DFT results

When Hf3Zr3CuSb2 (space group P-62m) is calculated with r2SCAN, the volume-normalised absorption cross-section of a small spherical particle in water over 400–700 nm is 15 μm²/μm³ and the volume-normalised absorption cross-section of a small spherical particle in water over 700–1350 nm is 4.9 μm²/μm³.
We ran r2SCAN on RhPt5 (space group P4/mmm) (non-spin-polarized) and found that its bulk modulus B_0 is 275 GPa.